Computed values

rhombohedral Sc<sub>4</sub>IrCu<sub>2</sub>Al in R-3m was studied in DFT (r2SCAN), where its plasma frequency equals 3.54 eV, its rms Fermi velocity equals 3.89 ×10⁵ m/s, its resistivity times mean free path equals 16.1 ×10⁻¹⁶ Ω m², its lowest plasma frequency equals 3.04 eV, its highest plasma frequency equals 3.76 eV and its resistivity times mean free path along best axis equals 14.4 ×10⁻¹⁶ Ω m².